{"formula": "cubic ThGe (100) grown on cubic silicon (100)", "xc": "r²SCAN+rVV10", "shortest distance across [Å]": 2.46, "interface dipole [eV]": -0.75}
{"formula": "P-6m2 MoP(10-11) on Fm-3m CrN(100)", "xc": "r²SCAN+rVV10", "shortest distance across [Å]": 2.09, "interface dipole [eV]": 0.78}
{"formula": "Pm-3m ThRh3(100) on Fm-3m CrN(100)", "xc": "r²SCAN+rVV10", "shortest distance across [Å]": 2.04, "interface dipole [eV]": 1.32}
{"formula": "hexagonal SrPd5 (10-10) grown on rhombohedral KHoS2 (10-14)", "xc": "r²SCAN+rVV10", "shortest distance across [Å]": 2.27, "interface dipole [eV]": 1.55}
{"formula": "cubic ZrW2 (100) grown on cubic manganese sulfide (100)", "xc": "r²SCAN+rVV10", "shortest distance across [Å]": 2.49, "interface dipole [eV]": 0.357}
{"formula": "I4/mmm NbPd3(112) on P63mc AlN(11-20)", "xc": "r²SCAN+rVV10", "shortest distance across [Å]": 2.01, "interface dipole [eV]": 0.90}
{"formula": "P63/mmc Ta2GaC(0001) on P-3m1 Pr2O2S(0001)", "xc": "r²SCAN+rVV10", "shortest distance across [Å]": 2.10, "interface dipole [eV]": 2.73}
{"formula": "cubic TmAu (110) grown on cubic YAG (110)", "xc": "r²SCAN+rVV10", "shortest distance across [Å]": 2.09}